{"compound": "MnN (manganese mononitride)", "space_group": "I4/mmm, no. 139", "system": "biaxial ε_∥ = +1%, (001) plane", "method": "DFT-PBEsol", "volume [Å³ per atom]": 8.7}
{"compound": "Sn2CdHgS4", "space_group": "P2/m, no. 10", "method": "vdW-DF-C09", "density of states within about 0.4 eV of the Fermi level [states/eV per atom]": 0.201}
{"compound": "Nd3BeCrS7", "space_group": "P6_3, no. 173", "system": "at a temperature of 300 K", "method": "DFT-r2SCAN", "cubic forces at classical thermal displacements percent of harmonic": 18, "four phonon percent of heat carrying phonons scattering": 4, "tunnelling percent of conductivity": 8}
{"compound": "2H-molybdenum disulphide", "space_group": "P6_3/mmc, no. 194", "system": "H_i–Se_S", "method": "DFT-HSE06", "binding energy (positive if they attract) (Fermi level at the valence band's top) [eV]": 0.07, "binding energy (positive if they attract) (Fermi level at mid-gap) [eV]": 0.07, "binding energy (positive if they attract) (Fermi level at the conduction band's bottom) [eV]": 0.03, "binding energy (positive if they attract) (between neutral defects) [eV]": 0.00}